r2SCAN gives NaAuTe (Cmme, orthorhombic) a density ρ of 6.22 g/cm3, an E_compound − E_competing phases of 23 meV per atom and a cohesive energy (E_coh) of 2.86 eV/atom.
r2SCAN gives LuOsB2 (Pnma, orthorhombic) a density ρ of 13.50 g/cm3, an E_compound − E_competing phases of -4 meV per atom, a cohesive energy (E_coh) of 6.89 eV/atom and a density of states at the Fermi energy of 0.34 per eV per atom.
r2SCAN gives TlAgMg2F6 (Fm-3m, cubic) a density ρ of 6.17 g/cm3, an E_compound − E_competing phases of 19 meV per atom and a cohesive energy (E_coh) of 4.27 eV/atom.
r2SCAN gives LiLaTiO4 (Ama2) a density ρ of 4.61 g/cm3 and a cohesive energy (E_coh) of 6.34 eV/atom.
r²SCAN+rVV10 predicts that double perovskite Cs2InSbCl6 has a density ρ of 3.51 g/cm3, an E_compound − E_competing phases of 147 meV per atom and a cohesive energy (E_coh) of 3.10 eV/atom.
r2SCAN gives MgGa (Pmma, orthorhombic) a density ρ of 4.22 g/cm3, an E_compound − E_competing phases of 46 meV per atom, a cohesive energy (E_coh) of 2.40 eV/atom and a density of states at the Fermi energy of 0.33 per eV per atom.
r2SCAN gives LuVB4 (P6/mmm, hexagonal) a density ρ of 8.07 g/cm3, an E_compound − E_competing phases of -15 meV per atom, a cohesive energy (E_coh) of 6.42 eV/atom and a density of states at the Fermi energy of 0.20 per eV per atom.
r2SCAN predicts that Cs3LiSn4 (Pmmn, orthorhombic) (non-spin-polarized) has a density ρ of 4.07 g/cm3 and a cohesive energy (E_coh) of 2.49 eV/atom.
optB88-vdW predicts that Ge2BrCl3 (P21) has a density ρ of 3.39 g/cm3.
r2SCAN predicts that Tl2W3Mo3Te6 (P-6, hexagonal) has a density ρ of 8.89 g/cm3, an E_compound − E_competing phases of -7 meV per atom and a cohesive energy (E_coh) of 4.45 eV/atom.
r²SCAN+rVV10 gives La2C2Cl (C2/c, monoclinic) a density ρ of 5.41 g/cm3, an E_compound − E_competing phases of -52 meV per atom, a cohesive energy (E_coh) of 6.22 eV/atom and a density of states at the Fermi energy of 0.26 per eV per atom.
r²SCAN+U predicts that Sr5Fe4O10 (I4/mmm) has a density ρ of 5.17 g/cm3 and an E_compound − E_competing phases of 15 meV per atom.
r²SCAN+rVV10 gives Cd2GeSe4 (I-4) a density ρ of 5.51 g/cm3 and a cohesive energy (E_coh) of 3.06 eV/atom.
r²SCAN+rVV10 gives KBa2NPo (P4/mmm, tetragonal) a density ρ of 5.50 g/cm3, an E_compound − E_competing phases of 129 meV per atom, a cohesive energy (E_coh) of 3.46 eV/atom and a density of states at the Fermi energy of 0.29 per eV per atom.
r²SCAN+rVV10 gives AgBi2AuSe4 (C2/c) a density ρ of 8.37 g/cm3, an E_compound − E_competing phases of 39 meV per atom and a cohesive energy (E_coh) of 3.14 eV/atom.
r²SCAN+rVV10 predicts that SrAgO2 (Cmcm, orthorhombic) has a density ρ of 6.05 g/cm3, an E_compound − E_competing phases of 77 meV per atom and a cohesive energy (E_coh) of 4.34 eV/atom.